First-principles data

thallium(I) metavanadate (TlVO₃) (P1̄) / r²SCAN / cell volume V: 347.0 Å³ / number of atoms in the cell: 20